formula & symmetry & theory & result \\
\hline
CuSr$_{3}$Ba$_{3}$Sb$_{2}$ & P$\bar{6}$2m, #189 & revTPSS & unit cell volume (Z = 1) 351.5 Å³ \\
ZnMg$_{3}$Ni$_{6}$W$_{2}$ & I4mm, #107 & MS-B86bl & unit cell volume 314.2 Å³; number of atoms in the cell 24; volume per atom 13.09 Å³ \\
LuIrAl2 & Cmcm & PBEsol & unit cell volume 286.8 Å³; number of atoms in the cell 16 \\
Pd$_{8}$TeS & P$\bar{4}$, #81 & r²SCAN+SOC & unit cell volume 160.3 Å³; number of atoms in the cell 10 \\
Y2Mo2O7 & Fd-3m & HSE06 & unit cell volume 1076 Å³; number of formula units Z 8 \\
MgCdZn2Te4 & R3m & r²SCAN+D3(BJ) & unit cell volume (hexagonal axes) 742.6 Å³; number of formula units Z 3 \\
Al$_{2}$LiPN$_{4}$ & Pmn2$_{1}$, #31 & r2SCAN & unit cell volume (Z = 2) 158.1 Å³; volume per atom 9.880 Å³ \\
Cu$_{8}$O$_{3}$S & P$\bar{4}$2m, #111 & MACE-MPA-0 (machine-learned potential) & unit cell volume (Z = 1) 174.6 Å³ \\